Simulation summary

compound, symmetry, functional, result
hexagonal intermetallic Ag3Rh, P-6m2, PET-OMat-S (machine-learned potential), volume of the unit cell (Z = 1) 66.75 Å³
CdHg3Te4, Pmn21, Stillinger-Weber (force field), unit cell volume 540.3 Å³; number of formula units Z 2